DFT results

Task: estimate the an independent-particle absorption spectrum (r2SCAN, shifted to HSE06's gap) result for RbCd(CO3)F (space group P-6c2) (gap: HSE06, wavelength: 589, thickness: 500).
Answer: constringence 58.3

Q: What does DFT (r2SCAN) give for the potassium lithium magnesium hydride K2LiMgH6 (space group Fm-3m)?
A: The density is 1.49 g/cc, the energy relative to competing phases is 209 meV/atom and the N(EF) is 0.28 per eV per atom.

Task: estimate the DFT (PBEsol) result for RuCuNb2 (space group P4/mmm).
Answer: density 9.607 g/cc, mean nearest-neighbour distance 2.708 Å, cell parameter a 2.962 Å, lattice parameter c 6.902 Å and mean Nb-site bond distance (CN = 14) 2.890 Å

Measurements on Li4SiO4 (orthorhombic) find a density of 2.392 g/cm³ (298 K).
Q: What does DFT (PBE) give for Li4SiO4 (space group Cmcm)?
A: The density is 2.40 g/cc, the energy relative to competing phases is -29 meV/atom and the energy of cohesion is 4.97 eV/atom.

Q: What does a calculation of effective masses (r2SCAN on HSE06's structure, without spin-orbit coupling) give for the barium mercury molybdenum oxide Ba2HgMoO6 (space group Fm-3m)?
A: The ⟨mh*⟩ (r²SCAN) is 0.65 m_0, the electron effective mass for density of states calculations is 5.67 m_0, the lightest principal electron mass is 2.61 m_0, the maximum directional electron effective mass is 2.61 m_0, the splitting between the lowest and next conduction bands at the conduction band minimum is 0.11 eV and the m*_DOS,h is 7.71 m_0.

Q: What does r2SCAN+rVV10 give for LiSCN (space group C2/m)?
A: The E_form is -0.43 eV/atom.

Task: estimate the r2SCAN+U+rVV10 result for RuVCl6 (space group C2) (remark: the magnetic order is undecided).
Answer: magnetic moment 0.00 Bohr magnetons per atom

Task: estimate the DFT (r2SCAN) result for Li2SrSiS4 (space group I-42m).
Answer: magnetic moment 0.00 Bohr magnetons per atom

Task: estimate the r2SCAN+rVV10 result for intermetallic Rb3LaBi2 (space group Ibam).
Answer: V/N 50.1 A^3/atom

Q: What does r2SCAN+U give for the lithium nickel fluoride LiNiF3 (space group Imm2)?
A: The E_form is -2.62 eV/atom.

Q: What does DD-r2SCANH with spin-orbit coupling give for NaBBr4 (space group Cmcm)?
A: The computed VBM–CBM gap is 7.13 eV.

Q: What does DFT (r2SCAN) give for U2AsP (space group P2/m)?
A: The E_form is -1.25 eV/atom.

Task: estimate the DFT (r2SCAN) result for intermetallic BaSn5 (space group P6/mmm).
Answer: magnetic moment 0.00 Bohr magnetons per atom

Task: estimate the Boltzmann equation in PET-MAD (on a structure that the potential relaxed and DFT didn't) result for the potassium zinc antimonide KZnSb (space group P63/mmc) (temperature: 300).
Answer: mean lattice thermal conductivity κL at 300 K (BTE, machine learning potential) 3.57 W/(m·K)

Task: estimate the SevenNet-l3i5+D3(BJ) (machine-learned potential) result for a sheet of GaSe (space group P-6m2) (4 layers).
Answer: energy of cleavage 0.32 J m⁻²

Q: What does r2SCAN+rVV10 give for the lead lanthanum selenide PbLa2Se4 (space group I-42d)?
A: The electron effective mass for density of states calculations is 0.82 m_0, the lightest principal electron mass is 0.30 m_0, the maximum directional electron effective mass is 0.77 m_0, the splitting between the lowest and next conduction bands at the conduction band minimum is 0.61 eV, the m*_DOS,h is 6.02 m_0 and the minimum eigenvalue of the hole effective-mass tensor is 1.16 m_0.